PaCo2Ni (P4/mmm); r2SCAN; net magnetic moment: 0.6 μB per formula unit
monoclinic Rb2NaLuBr6 (No. 14); r²SCAN+rVV10; total spin moment per formula unit: 0.00 μB
triclinic La2MnSiO6 (No. 2); HSEsol (remark: not the ground state); total magnetic moment per formula unit: 5.0 μB
BaHgTl (P63/mmc); r2SCAN; magnetic moment: 0.00 μB/formula unit
Co2O (Pnnm); PBEsol (remark: another spin order may be lower); net moment per formula unit: 4.03 μB
tetragonal Ti6InAlN2 (No. 123); r2SCAN; total magnetic moment: 0.88 μB/formula unit
tetragonal TiCrAs (No. 129); r2SCAN; net magnetic moment: 0.00 μB/formula unit
rhombohedral Ru4Co (No. 166); PBE (remark: another spin order may be lower); magnetic moment per formula unit: 1.48 μB
tetragonal Zn15Sn8GeSi8As32 (No. 81); r²SCANh; total spin moment per formula unit: 0.00 μB
tetragonal La2ScTiO6 (No. 123); PBE; net magnetic moment: 0.46 μB/formula unit
tetragonal CoPt2Zn (No. 139); r2SCAN; net magnetic moment: 2.35 μB/formula unit
B3 BeSe; r²SCAN+rVV10; total magnetic moment per formula unit: 0.00 μB
rhombohedral CdAl4Sb4Te (No. 160); r2SCAN; total spin moment per formula unit: 0.00 μB
trigonal VSe2 (No. 164); r2SCAN (remark: not the ground state; doubtful); magnetic moment: 1.01 μB/formula unit
orthorhombic RbAgS (No. 63); PBE; M_tot per f.u.: 0.00 μ_B
Cu2NiO2 (C2/c); r2SCAN; total spin moment: 0.00 μB per formula unit
tetragonal ThCu2Sn2 (No. 129); r²SCAN+rVV10; magnetic moment per formula unit: 0.00 μB
orthorhombic Sc14Al5Hf2N12 (No. 51); r2SCAN; M_tot: 0.00 μB per formula unit
orthorhombic AuCl (No. 67); optB86b-vdW; total magnetic moment: 0.00 μB/formula unit
monoclinic wolframite-type CuWO4 (No. 13); r2SCAN; total magnetic moment: 0.00 μB per formula unit
cubic CaRuO3 (Pm-3m); PBEsol (remark: another spin order may be lower); net moment per formula unit: 1.48 μB
rhombohedral NiPSe3 (No. 146); LDA; magnetic moment: 0.00 μB per formula unit
TaNbMn2Ni4 (P4/mmm); PBEsol (remark: another spin order may be lower); total magnetic moment per formula unit: 4.57 μB
Co4Pt3Ni (Immm); r2SCAN; M_tot per f.u.: 9.71 μ_B
L12 TaRh3; optB86b-vdW; total magnetic moment per formula unit: 0.00 μB
Mn2PtB2 (Cmmm); mBEEF (remark: other calculations of this phase find no net moment); total magnetic moment: 6.94 μB per formula unit
LuTe2 (P-3m1); rev-vdW-DF2; total magnetic moment per formula unit: 0.00 μB
orthorhombic CaAu (No. 63); r2SCAN; magnetic moment: 0.00 μB per formula unit
tetragonal Ba4MnFeTa2O12 (No. 131); r2SCAN; total magnetic moment per formula unit: 0.00 μB
tetragonal ScNi2In2 (No. 129); PBE; total spin moment per formula unit: 0.00 μB
tetragonal Mn2CdSi (No. 123); RPBE (remark: another spin order may be lower); net moment per formula unit: 4.65 μB
tetragonal BaAl2S4 (No. 125); r2SCAN; magnetic moment: 0.00 μB/formula unit